Calculated properties

formula, space group, theory, remark, magnetic moment per formula unit [μB]
CrVO4, Cmmm, BLYP, doubtful, 2.99
monoclinic RbRe2O2F9, "P2/c, monoclinic", r2SCAN+rVV10, -, 1.00
cubic Ba2SbBr, "Fm-3m, cubic", HSEsol, -, 0.00
trigonal lithium indium oxide (Li4InO2), "P3m1, trigonal", r2SCAN meta-GGA, -, 0.00
orthorhombic Cu2MnSn intermetallic, "Cmcm, orthorhombic", WC, another spin order may be lower, 3.51
GaNb4S8, F-43m, revPBE, -, 0.00
hexagonal barium tungsten carbide (Ba3WC3), "P63, hexagonal", r2SCAN meta-GGA, the magnetic order is undecided, 0.00
cubic MnCo4Cd intermetallic, "F-43m, cubic", r2SCAN meta-GGA, -, 11.03